First-principles data

At the r²SCAN with HSE06 band edges level, C substituting for N in SnMgN2 in Pna21, orthorhombic (4a site at x = 0.08, y = 0.62, z = 0.38, in equilibrium with the competing phases the host would decompose into) shows a formation energy with Fermi level at valence band top (charge +2) of 4.38 eV, a formation energy with Fermi level at valence band top (charge +1) of 3.73 eV, a formation energy with Fermi level at valence band top (charge 0) of 4.27 eV and a formation energy with Fermi level at valence band top (charge -1) of 5.92 eV.